DFT results

We ran PBEsol+DMFT on trigonal Nb2CuCS2 (P3m1) (at 10 GPa) and found that its Sommerfeld parameter γ is 3.966 mJ/(mol K²). When rhombohedral Pt3Mn4 (R3) (at 15 GPa) is calculated with PBEsol+DMFT (remark: not the ground state), the Sommerfeld parameter γ is 65.520 mJ/(mol K²). When tetragonal La4Pd3O8 (I4/mmm) (-0.8% biaxial strain in the (001) plane) is calculated with PBEsol+DMFT, the Sommerfeld parameter γ is 11.08 mJ/(mol K²). When tetragonal LaFeSb2 (P4/nmm) is calculated with PBEsol+DMFT (remark: not the ground state), the Sommerfeld parameter γ is 14.980 mJ/(mol K²). When rhombohedral Ti2Pd2Sn(10-11) surface (R-3m) (7.4 Å film) is calculated with PBEsol+DMFT, the Sommerfeld parameter γ is 29.740 mJ/(mol K²). When tetragonal LaMn2SiGeC (P4mm) is calculated with PBEsol+DMFT, the Sommerfeld parameter γ is 55.902 mJ/(mol K²). When cubic CrFe4Rh (F-43m) is calculated with PBEsol+DMFT, the Sommerfeld parameter γ is 128.10 mJ/(mol K²). We ran PBEsol+DMFT on tetragonal Ti4CoHg (P4/mmm) and found that its Sommerfeld parameter γ is 13.206 mJ/(mol K²). When HfWMn4 (F-43m) (+4.5% uniaxial strain along [111], other dimensions held) is calculated with PBEsol+DMFT, the Sommerfeld parameter γ is 45.684 mJ/(mol K²). When tetragonal Co5CuAl4 (P4/mmm) is calculated with PBEsol+DMFT, the Sommerfeld parameter γ is 20.77 mJ/(mol K²). When orthorhombic Ni4Au (Immm) is calculated with PBEsol+DMFT, the Sommerfeld parameter γ is 110.50 mJ/(mol K²). When FeS2I (C2/m) is calculated with PBEsol+DMFT, the Sommerfeld parameter γ is 15.036 mJ/(mol K²).